compound & symmetry & case & functional & result & measured \\
\hline
TiAgSi$_2$ (titanium silver silicide) & P4/nmm, no. 129 & - & PET-OMat-S (machine-learned potential) & volume 15.4 Å³ per atom & - \\
Sb$_2$SeS$_2$ & C2/m, no. 12 & - & r2SCAN and r2SCAN+rVV10 & highest polar longitudinal frequency 317 cm-1 & - \\
HfTiO4 & P21/c & - & r2SCAN+U & density 7.42 g/cm³ & HfTiO4 (Pbcn): density = 7.21 g/cm³ \\
intermetallic Sr$_2$Ni$_2$In$_3$Sn$_3$ & C2, no. 5 & - & vdW-DF3-opt1 & density of states within about 0.4 eV of the Fermi level 0.440 states/eV per atom & - \\
intermetallic MgPtPd$_4$ & Cmmm, no. 65 & - & r2SCAN+SOC & density of states within about 0.2 eV of the Fermi level 0.955 states/eV per atom & - \\
SiSe$_2$ & P2$_1$/c, no. 14 & silicon-on-selenium antisite, 4e Wyckoff site, (x, y, z) = (0.16, 0.03, 0.2) & HSE06 & transition level above valence band (+2/+1) 0.02 eV; transition level below conduction band (+2/+1) 3.07 eV; transition level above valence band (+1/0) 0.50 eV; transition level below conduction band (+1/0) 2.59 eV; transition level above valence band (0/-1) 2.27 eV; transition level below conduction band (0/-1) 0.82 eV & - \\
MgAu4 & Imma & - & r2SCAN & colour CIELAB (L*) 85; colour CIELAB (a*) 8; colour CIELAB (b*) 6; colour CIELAB (C*) 10 & - \\
Lu$_3$HgN (lutetium mercury nitride) & Pm$\bar{3}$m, no. 221 & - & r2SCAN & interband ε2 (3 eV) 12; interband ε2 (5 eV) 6.9 & - \\